Simulation summary

At the DFT (r2SCAN) level, BaAgInSn2 [I4mm] shows a rigidity modulus of 17.9 GPa, an E of 47.9 GPa, a Poisson's ratio of 0.34, a density of 6.91 g cm⁻³, a bulk modulus of 48.7 GPa and a universal elastic anisotropy index of 0.75.
At the DFT (r2SCAN) level, a substitutional In impurity at the Al site in a-Al25Si12.5O62.5 (site-averaged, E_F at the VBM, chemical potentials from tetragonal In and fcc Al) (remark: the same calculation in HSE06 failed its lab check; a learned potential made the glass) shows a formation energy E^f[X^q] at q = +1 of 4.24 eV, a formation energy E^f[X^q] at q = 0 of 4.16 eV, a formation energy E^f[X^q] at q = -1 of 7.87 eV and a formation energy E^f[X^q] at q = -2 of 11.17 eV.
At the DFT (r2SCAN) level, Ti5WRu6 [Immm, No. 71] shows an absorption cross section per particle volume (C_abs/V) for a small sphere immersed in water, 400 to 700 nm of 6.3 μm²/μm³ and an absorption cross section per particle volume (C_abs/V) for a small sphere immersed in water, 700 to 1350 nm of 3.7 μm²/μm³.
According to DFT (r2SCAN), ZrTa2Ru [Immm, No. 71] has a DOS at E_F of 0.48 per eV per atom.
At the DFT (r2SCAN) level, Zr3Rh2IrAl3 [P-62m] (remark: metallic, and in good metals electrons carry most of the heat) shows a bulk-to-shear modulus ratio of 3.99, a longitudinal sound velocity of 5.22 km s⁻¹, a v_t of 2.26 km s⁻¹, a mean acoustic wave velocity of 2.55 km s⁻¹, a Debye temperature θ_D of 294 K and an amorphous limit of the lattice thermal conductivity of 0.81 W/m·K.
According to DFT (r2SCAN), Ni5Ir [Amm2, No. 38] has an incompressibility of 231 GPa.
At the DFT (r2SCAN) level, CaZrAl4 [F-43m, No. 216] shows an average Bader volume per Ca atom of 13.1 Å³, an average Bader volume per Zr atom of 19.2 Å³ and an average Bader volume per Al atom of 20.5 Å³.
At the r2SCAN+U level, NH4VBP2O8(OH) [P2_1/c, No. 14] shows a 11 component of the elastic stiffness tensor in Voigt notation of 106 GPa, a 12 component of the elastic stiffness tensor in Voigt notation of 24.5 GPa, a 13 component of the elastic stiffness tensor in Voigt notation of 41.8 GPa, a 22 component of the elastic stiffness tensor in Voigt notation of 64.4 GPa, a 23 component of the elastic stiffness tensor in Voigt notation of 32.5 GPa and a 33 component of the elastic stiffness tensor in Voigt notation of 130 GPa.
At the DFT (LDA) level, Ta2WTi [Fm-3m, No. 225] shows a D(E) averaged from about 0.2 eV below to about 0.2 eV above E_F of 1.371 states/eV per atom.
According to r2SCAN+rVV10, RbPbPrBr6 [P-31c, No. 163] has an enthalpy of formation of -1.73 eV/atom.
At the r2SCAN+DMFT at 600 K with a fixed double counting, paramagnetic level, MoMnC [Pmn2_1, No. 31] (double counting: fixed, bands: r2scan, kelvin: 600) shows a DMFT gap in the paramagnetic phase of 0.0 eV, a long-time local moment from DMFT of 1.58 μB and an instantaneous local moment from dynamical mean-field theory of 2.48 μB.
At the mBEEF level, C8H4Cr2S8P2 [Cmce, No. 64] (remark: doubtful: it includes the strain energy of another functional's geometry) shows an enthalpy of formation of 0.41 eV/atom.
According to r2SCAN+U, orthorhombic TmCrO3 (remark: 4f moments left out) has a volume dependence of the magnetic moment, ∂ln m/∂ln V of 0.25 and a bulk modulus of 214 GPa.
According to DFT (r2SCAN), LaRh(BO3)2 [R-3, No. 148] has a maximum phonon wavenumber of 1341 1/cm, a highest longitudinal-optic mode frequency at the Brillouin zone centre of 1341 1/cm, an average phonon frequency ⟨ω⟩ of 517 1/cm, a Debye characteristic temperature from the first moment of the phonon spectrum of 992 K, a largest gap in the phonon spectrum of 258 1/cm and a zero-point vibrational energy (ZPVE) of 96.2 meV per atom.
At the hybrid DFT (HSE06) level, a substitutional Sb impurity at the Ru site in 6H-perovskite NaBa3Ru2O9 (1 in every 4 substituted) (remark: not the ground state; doubtful: it includes the strain energy of another functional's geometry) shows a ΔE_sub of -1.37 eV.
According to DFT (r2SCAN), Rb4Ca3F10 [I4/mmm, No. 139] has a V/N of 18.4 Å³/atom.
According to r2SCAN+rVV10, Sr2NiSb2 [C2/m, No. 12] has a reflectivity at 450 nm of 31 %, a reflectivity at 550 nm of 41 %, a reflectivity at 633 nm of 42 % and a reflectivity at 650 nm of 42 %.
According to DFT (r2SCAN), Ru6AlSi [P4/mmm] has a V/N of 13.5 Å³/atom.
According to DFT (r2SCAN), MgHgTe2 [Pmn21] (remark: signs depend on the cell's orientation) has a frequency-doubling coefficient d31 of -118 pm/V, a frequency-doubling coefficient d32 of 84.3 pm/V and a frequency-doubling coefficient d33 of -2.90 pm/V.
According to hybrid DFT (HSE06), Bi6TeO12 [R-3, No. 148] has a theoretical E_g of 3.53 eV.
At the DFT (r2SCAN) level, HfTiSbP [P-6m2, No. 187] (remark: metallic, and in good metals electrons carry most of the heat) shows a bulk-to-shear modulus ratio of 1.60, a longitudinal sound velocity of 5.26 km s⁻¹, a v_t of 3.07 km s⁻¹, a mean acoustic wave velocity of 3.40 km s⁻¹, a Debye temperature θ_D of 378 K and an amorphous limit of the lattice thermal conductivity of 0.88 W/m·K.
According to r2SCAN+U+rVV10, FeTeBr7 [P1, No. 1] has a 24 component of the elastic stiffness tensor in Voigt notation of -0.1 GPa, a 25 component of the elastic stiffness tensor in Voigt notation of -0.7 GPa, a 26 component of the elastic stiffness tensor in Voigt notation of -0.5 GPa, a 34 component of the elastic stiffness tensor in Voigt notation of 0.4 GPa, a 35 component of the elastic stiffness tensor in Voigt notation of 0.1 GPa and a 36 component of the elastic stiffness tensor in Voigt notation of 0.0 GPa.
According to DFT (PBEsol), ZnHgS2 [Pmn2_1, No. 31] (+1.5% (001) biaxial strain) has a strain energy of 3.254 meV per atom and an average in-plane stress (tensile positive) of 1.541 GPa.
According to DFT (r2SCAN), hexagonal Li2O2 has a 11 component of the elastic stiffness tensor in Voigt notation of 181 GPa, a 12 component of the elastic stiffness tensor in Voigt notation of 60.0 GPa, a 13 component of the elastic stiffness tensor in Voigt notation of 13.4 GPa, a 33 component of the elastic stiffness tensor in Voigt notation of 196 GPa and a 44 component of the elastic stiffness tensor in Voigt notation of 41.4 GPa.
According to Boltzmann equation in r2SCAN, SrGe2As2 [P4_2mc, No. 105] (temperature: 300) has a directionally averaged lattice thermal conductivity κ_L at 300 K from the r2SCAN phonon BTE of 1.06 W/m·K, a lowest principal lattice thermal conductivity at 300 K from the phonon Boltzmann equation with r2SCAN force constants of 1.01 W/m·K, a κ_L,max/κ_L,min at 300 K (r2SCAN, BTE) of 1.07, an average relative linewidth ⟨Γ/ω⟩ at 300 K from the r2SCAN phonon Boltzmann equation of 2.58 % and an off-diagonal share of the lattice thermal conductivity at 300 K from r2SCAN Boltzmann transport of 17.55 %.
According to HSE06+D3(BJ), C3H6NSb [C2/c, No. 15] (under 2 GPa) has a theoretical E_g^dir of 4.235 eV.
According to r2SCAN+D3(BJ), Ta6Te3S [Amm2, No. 38] ([010] axis strained uniaxially by -1%) has a lowest optical phonon frequency at Γ (imaginary shown as negative) of 40.86 1/cm.
According to DFT (r2SCAN), W5Mo3 [P4/mmm, No. 123] has a basal-plane resistivity due to electron-phonon scattering at 300 K of 5.600 μΩ-cm, a phonon resistivity ρ_ph parallel to c at T = 300 K of 6.268 μΩ-cm, a λ_e-ph of 0.296 and an electron MFP at 300 K of 16.23 nm.
At the DFT (r2SCAN) level, Gd2Au5Al10Si2 [I4/mmm, No. 139] shows a magnetization M of 0.00 Bohr magnetons per atom.
According to r2SCAN+U, SrCu2(BO3)2 [I-42m, No. 121] has an enthalpy of formation of -2.19 eV/atom.
According to r2SCAN+rVV10, K3FeSe3 [P2_1/c, No. 14] has a mean atoms-in-molecules (AIM) charge on K of 0.80 e, a mean atoms-in-molecules (AIM) charge on Fe of 1.01 e and a mean atoms-in-molecules (AIM) charge on Se of -1.14 e.
At the DFT (r2SCAN) level, Ca3Cu6Al2 [Im-3m, No. 229] shows a number of electrons outside the atoms per formula unit of 0.15.